Calculated properties

tetragonal LaMg<sub>2</sub>SnN (space group P4/mmm) by HSE06 -> theoretical band gap with SOC 0.00 eV
tetragonal SnSiO<sub>4</sub> (space group I-4), +1.5% equibiaxial strain in (001) by PBEsol -> minimum optical phonon frequency ω<sub>min</sub> at the Γ point (imaginary modes negative) 117.0 cm^-1
orthorhombic La<sub>2</sub>Te<sub>3</sub> (space group Pnma) by r²SCAN+rVV10 -> average volume per atom 34.2 A^3/atom
monoclinic Cu<sub>2</sub>MgZrO<sub>4</sub> (space group P2/m) by r2SCAN -> ion-clamped dielectric constant (r²SCAN) 5.34
FeGaF5 (space group Immm) by r²SCAN+U (remark: has imaginary modes; without LO-TO splitting) -> top zone-centre optical mode 659 cm^-1
η′-Cu<sub>6</sub>Sn<sub>5</sub>(001) deposited on cubic Cu<sub>3</sub>VS<sub>4</sub>(110) by r²SCAN+rVV10 -> shortest interfacial contact distance 2.25 angstrom
1L-PdSe<sub>2</sub>/niobium disulfide by r²SCAN+rVV10 -> work of separation without relaxation 0.332 J/m^2, interfacial spacing 2.97 angstrom, contact work function 6.29 eV, vacuum level change (sheet-covered minus bare surface) -0.746 eV
platinum disulfide/WTeSe van der Waals heterostructure by r²SCAN+rVV10 -> E<sub>bind</sub> 16.1 meV/Å², interlayer spacing 3.40 angstrom, interface dipole (ID) 0.0606 eV
orthorhombic Cs<sub>2</sub>CrBr<sub>2</sub>Cl<sub>2</sub> (space group Cmce) by r²SCAN+U+rVV10 -> ΔE<sub>hull</sub> 0.0 meV atom⁻¹, calculated density 3.91 g/cm3
monoclinic LiPtF<sub>5</sub> (space group C2/c) by r2SCAN -> first-neighbor distance r(Li–F) 1.85 angstrom, first-neighbor distance r(Pt–F) 1.93 angstrom
spinel CoRh<sub>2</sub>S<sub>4</sub>, (311) face, outermost layer Rh, subsurface 3 S, from the bulk band edges by r2SCAN -> valence band maximum below the vacuum level 5.34 eV
tetragonal Mn<sub>4</sub>Pd (space group I4/m) by r2SCAN -> bulk modulus B<sub>0</sub> 97 GPa
cubic ScFeZn<sub>4</sub> (space group F-43m) by r²SCAN+SOC -> orbital moment μ<sub>L</sub> of Sc with magnetisation parallel to [110] 0.000 Bohr magnetons
hexagonal RuRh (space group P-6m2) by r2SCAN -> DOS(E<sub>F</sub>) 1.05 per eV per atom
cubic SrHfO<sub>3</sub>, positive charge carriers (holes) by HSE06+SOC -> highest power factor normalised by the relaxation time at 300 K 33 ×10¹⁰ W/(m K² s), highest power factor normalised by the relaxation time at 600 K 69 ×10¹⁰ W/(m K² s), highest power factor normalised by the relaxation time at 900 K 99 ×10¹⁰ W/(m K² s)
orthorhombic NpPuS<sub>3</sub> (space group Pnma) by r2SCAN -> N(E<sub>F</sub>) with SOC 0.09 per eV per atom
Ga4AlIn3As6Sb2 (space group Cm) by r2SCAN (remark: doubtful: the gap is so narrow that the bands may be inverted) -> electron effective mass m* 0.03 m_0
Li13P4N10Br3 (space group Fm-3m) by r2SCAN -> E<sub>form</sub> -1.08 eV per atom
trigonal RbLaPuCl<sub>6</sub> (space group P-31c) by r²SCAN+rVV10 -> electron mass m* in the basal (ab) plane 39 m_0
C12H14N8S2 (space group C2/c) by r²SCAN+rVV10 -> electron effective mass m* 4.60 m_0
orthorhombic Y<sub>2</sub>SiP (space group Cmcm) by r2SCAN -> Fermi-level DOS projected onto Y 4d orbitals (per eV per Y atom) 0.43, Fermi-level DOS projected onto Si 3p orbitals (per eV per Si atom) 0.17, Fermi-level DOS projected onto P 3p orbitals (per eV per P atom) 0.049
Ba3Al3As5 (space group R-3c), As on Al's site, site 36f at 0.03 0.48 0.05 by r²SCAN+rVV10 with HSE06 band edges -> charge-state transition level (-2/-1) referenced to the VBM 1.31 eV, charge-state transition level (-2/-1) under the CBM 0.64 eV
rhombohedral Cu<sub>3</sub>NbSeS<sub>3</sub> (space group R3m), for T = 600 K by r2SCAN -> cutoff frequency for 50% of the phonon heat transport in 100 nm grains 45 cm^-1, cutoff frequency for 90% of the phonon heat transport in 100 nm grains 70 cm^-1
orthorhombic CaLaNiCu (space group Amm2) by r2SCAN -> shear modulus 17.5 GPa, elastic modulus (E) 46.8 GPa, lateral contraction ratio ν 0.33, calculated density 5.38 g/cm3, bulk modulus 45.8 GPa, universal anisotropy index A^U 0.26
trigonal MgTa<sub>3</sub>Fe<sub>8</sub> (space group P3m1), neutral vacant Fe site (site 2 of 4), supercell of 36 atoms by r2SCAN (remark: doubtful: a label or description may not fit the structure that was computed) -> average outward displacement of the defect's nearest neighbors -0.095 angstrom
Sr2Pt4CuAs3 (space group P-4m2) by r2SCAN -> average volume per atom 19.4 A^3/atom
orthorhombic FrFe<sub>2</sub>Se<sub>3</sub> (space group Cmcm) by HSE06 -> theoretical smallest valence-to-conduction band separation at the same k-point 2.29 eV, theoretical band gap with SOC 2.16 eV
orthorhombic Ba<sub>2</sub>Ag<sub>3</sub>P<sub>4</sub> (space group Ibam) by r2SCAN -> average volume per atom 23.0 A^3/atom
orthorhombic Cl<sub>3</sub>F (space group Cmc2<sub>1</sub>) by HSE06+BSE -> E<sub>b</sub>^exc of the direct-exciton ground state 3.550 eV, energy of the lowest optically active exciton 3.034 eV
monoclinic C<sub>10</sub>H<sub>12</sub>N<sub>4</sub>O (space group P2/c) by r²SCAN+rVV10 -> electric field gradient V<sub>zz</sub> at O -12.2 ×10²¹ V/m², EFG asymmetry parameter η at the O site 0.87, O quadrupolar coupling magnitude 7.55 MHz, highest O NQR frequency 2.04 MHz
W<sub>0.5</sub>Mo<sub>0.5</sub>Te<sub>2</sub>/germanium monohydride van der Waals heterostructure by r²SCAN+rVV10 with HSE06 band edges (remark: this method failed a lab check: barrier for holes) -> valence band lineup (GeH measured from W0.5Mo0.5Te2) -0.208 eV
monoclinic Li<sub>5</sub>NpO<sub>6</sub> (space group C2/m) by r²SCAN+SOC -> r2SCAN band gap with spin-orbit coupling 1.01 eV